DFT results

When hexagonal TaAl intermetallic (space group P6₃/mmc) is calculated with MACE-MPA-0 (machine-learned potential), the unit cell volume (Z = 2) is 67.84 Å³ and the volume per atom is 16.96 Å³.
We ran MACE-MPA-0 (machine-learned potential) on Ni2Ge3O8 (space group C2/m) and found that its volume of the conventional unit cell is 277.2 Å³ and its number of atoms in the cell is 26.
When HfZr2Se3Te3 (space group P31m) is calculated with LDA, the volume of the conventional unit cell (9 atoms) is 231.6 Å³.
When monoclinic lithium tantalum oxide (Li₂TaO₃) (space group C2/m) is calculated with HSE06, the unit cell volume is 229.1 Å³ and the number of formula units Z is 4.
We ran r2SCAN on tetragonal copper cadmium gallium sulfide (CuCdGaS₃) (space group I4̄2d) and found that its volume of the conventional unit cell (48 atoms) is 991.2 Å³.
We ran PBE on orthorhombic yttrium aluminum silicide (Y₂AlSi₂) (space group Immm) and found that its cell volume is 204.2 Å³, its number of atoms in the cell is 10 and its volume per atom is 20.42 Å³.
When WSi3 (space group Fddd) is calculated with r2SCAN, the cell volume is 940.2 Å³ and the number of atoms in the cell is 64.
We ran PBE on L10 HgPt and found that its unit-cell volume (Z = 1) is 36.14 Å³ and its volume per atom is 18.07 Å³.
We ran r2SCAN on tetragonal Ag₂Sr₂TeSF₂ (space group P4mm) and found that its unit cell volume (8 atoms) is 166.2 Å³.
We ran PBEsol on tetragonal MgLuNO (space group P4/mmm) and found that its volume of the unit cell is 47.01 Å³ and its number of formula units Z is 1.
We ran PET-OMat-S (machine-learned potential) on zinc-blende SiSn and found that its unit cell volume is 223.8 Å³ and its number of atoms in the cell is 8.
When orthorhombic PbSi₇C₂ (space group Imm2) is calculated with HSE06, the unit cell volume (Z = 2) is 314.6 Å³.
When orthorhombic barium manganese fluoride (BaMnF₅) (space group P2₁2₁2₁) is calculated with PBE+U, the cell volume (28 atoms) is 444.4 Å³ and the volume per atom is 15.87 Å³.
When TiRhCoCd (space group F-43m) is calculated with PBEsol, the unit cell volume is 226.4 Å³ and the number of atoms in the cell is 16.
We ran r2SCANh on trigonal calcium copper magnesium sulfide (Ca₇Cu₁₆MgS₁₆) (space group P3̄m1) and found that its unit cell volume is 679.2 Å³ and its number of formula units Z is 1.
We ran GAM on cubic titanium phosphide (TiP) (space group Fm3̄m) and found that its volume of the conventional unit cell (Z = 4) is 117.2 Å³ and its volume per atom is 14.65 Å³.
When C28H36N2 (space group P-1) is calculated with r2SCAN+rVV10, the unit cell volume (66 atoms) is 570.2 Å³.
We ran AM05 on marcasite-type RuAs₂ (space group Pnnm) and found that its unit-cell volume (6 atoms) is 98.70 Å³.
When NiAs-type PtSn (space group P63/mmc) is calculated with PET-MAD-S 1.6 (machine-learned potential), the unit cell volume is 81.04 Å³, the number of formula units Z is 2 and the volume per atom is 20.26 Å³.
We ran HSE06 on Y2BiO2 (space group I4/mmm) and found that its unit cell volume (Z = 2) is 201.2 Å³.
We ran HSE03+SOC on ZrTiAg2Cu2In2 (space group P-4m2) and found that its cell volume is 139.0 Å³ and its number of formula units Z is 1.
We ran PBEsol on Ba2TiNbO6 (space group Fm-3m) and found that its cell volume V is 520.7 Å³ and its number of formula units Z is 4.
When rhombohedral Al₂Ga₂P₃Sb (space group R3m) is calculated with HSE06, the volume of the unit cell (hexagonal axes) is 539.1 Å³ and the number of formula units Z is 3.
When triclinic NH₄PCl₄ (space group P1̄) is calculated with r2SCAN+D4, the unit cell volume is 337.2 Å³ and the number of atoms in the cell is 20.
When trigonal titanium gold boride (Ti₄AuB₇) (space group P3̄m1) is calculated with r2SCAN, the conventional cell volume is 231.4 Å³, the number of formula units Z is 2 and the volume per atom is 9.640 Å³.
We ran PET-MAD-S 1.6 (machine-learned potential) on trigonal Cd₃Mg₃SeTe₅ (space group P3m1) and found that its conventional cell volume (12 atoms) is 398.9 Å³.
We ran Tersoff (force field) on cubic SiGe₇ (space group P4̄3m) and found that its unit-cell volume is 178.2 Å³, its number of formula units Z is 1 and its volume per atom is 22.28 Å³.
We ran r2SCAN on HfTaV2Ge2 (space group Cmcm) and found that its volume of the unit cell (24 atoms) is 378.0 Å³.
When orthorhombic PdPt₆Ni₅ intermetallic (space group Immm) is calculated with PET-OMat-S (machine-learned potential), the volume of the unit cell is 328.6 Å³ and the number of atoms in the cell is 24.
When trigonal RuSn₁₆Zr₆InO₄₈ (space group P3̄1m) is calculated with r2SCAN, the unit cell volume is 873.4 Å³, the number of atoms in the cell is 72 and the volume per atom is 12.13 Å³.
When tetragonal Mg₂Sc₂Ag₃Zn intermetallic (space group P4̄m2) is calculated with SG4, the unit cell volume is 145.6 Å³ and the number of atoms in the cell is 8.
We ran PBEsol on monoclinic cesium silver cadmium oxide (CsAgCdO₂) (space group C2/m) and found that its unit cell volume (20 atoms) is 417.4 Å³ and its volume per atom is 20.87 Å³.